Calculations on P63/mmc Hf(10-11) on Pnnm RuSb2(010) with r2SCAN+rVV10 yield a shortest distance across of 2.76 Å and an interface dipole of -0.79 eV.

With r2SCAN+rVV10, we obtain for AgYTe2(100) covered by Cu3Sn(100) a shortest distance across of 2.54 Å and an interface dipole of -0.66 eV.

With r2SCAN+rVV10, we obtain for cubic CdS(110) covered by Hf5Te4(100) a shortest distance across of 2.61 Å and an interface dipole of -1.23 eV.

With r2SCAN+rVV10, we obtain for Ba2CaWO6(110) covered by cubic TaN(100) a shortest distance across of 2.15 Å and an interface dipole of 1.54 eV.

Calculations on P21/c MoO2(10-1) on P42/mnm CoF2(101) with r2SCAN+rVV10 yield a shortest distance across of 1.93 Å and an interface dipole of -0.59 eV.

Calculations on hexagonal Si3N4(10-10) covered by Sc5Si3(10-10) with r2SCAN+rVV10 yield a shortest distance across of 2.22 Å and an interface dipole of -1.71 eV.

Calculations on Rb2O(111) covered by TiH2(101) with r2SCAN+rVV10 yield a shortest distance across of 2.95 Å and an interface dipole of 2.53 eV.

Calculations on La2Si2O7(001) covered by Mo2C(010) with r2SCAN+rVV10 yield a shortest distance across of 2.08 Å.

With r2SCAN+rVV10, we obtain for BaAu2P4(001) covered by LaNi2(110) a shortest distance across of 2.17 Å.

With r2SCAN+rVV10, we obtain for MgH2(101) covered by Au(111) a shortest distance across of 1.69 Å and an interface dipole of 1.44 eV.

With r2SCAN+rVV10, we obtain for C2/m Pt3Si(11-1) on P-3m1 HfS2(0001) a shortest distance across of 2.37 Å and an interface dipole of 0.18 eV.

With r2SCAN+rVV10, we obtain for WS2(0001) covered by Ti3InN(110) a shortest distance across of 2.32 Å and an interface dipole of -1.04 eV.

Calculations on Ca3BiN(110) covered by Ni(110) with r2SCAN+rVV10 yield a shortest distance across of 2.79 Å.

With r2SCAN+rVV10, we obtain for SiO2(101) (P4_12_12) covered by Ta2O5(100) a shortest distance across of 1.62 Å.

With r2SCAN+rVV10, we obtain for CaTiO3(001) covered by Ti2O(01-11) a shortest distance across of 1.99 Å and an interface dipole of 0.07 eV.

Calculations on RbLaO2(10-14) covered by LaRh2(100) with r2SCAN+rVV10 yield a shortest distance across of 2.08 Å and an interface dipole of 2.78 eV.